r2SCAN with HSE06 band edges gives Bi_Sr in Sr4Bi2O9 [P21/c] (4e (0.16, 0.0, 0.67), μi from equilibrium with the host's decomposition phases) (remark: further charges may be stable) a defect formation energy of the +3 charge state for EF at the valence band edge of -5.14 eV and a defect formation energy of the +1 charge state for EF at the valence band edge of -2.04 eV.

r2SCAN+rVV10 gives melt-quenched amorphous In–Zn–Hf–O (17.1 at.% In, 16.7 at.% Zn, 7.9 at.% Hf and 58.2 at.% O) (remark: a learned potential made the glass) a Cahill-Pohl minimum thermal conductivity at 300 K of 0.89 W/(m K), a high-temperature limit of the Cahill-Pohl minimum thermal conductivity of 0.99 W/(m K), a vL of 4.96 km s⁻¹ and a vT of 2.38 km s⁻¹.

r2SCAN shifted to the HSE06 gap gives K2Zn3SiAs4 [C222] a computed E_onset − Eg of 0.65 eV, an E_onset (direct absorption, α = 10/μm) of 2.63 eV, a 589 nm absorption coefficient due to k-conserving transitions of 2.0 per μm and an ideal solar cell efficiency η (thickness L = 0.5 μm, direct absorption) of 17.6 %.

r2SCAN+rVV10 predicts that Na2ScPuTe4 [P2/m] has an electric field gradient (EFG) Vzz at scandium nuclei of -0.39 ×10²¹ V/m², an EFG asymmetry (Sc) of 0.44, an absolute value of the nuclear quadrupole coupling constant of scandium of 2.08 MHz and a highest ν_NQR(Sc) of 0.437 MHz.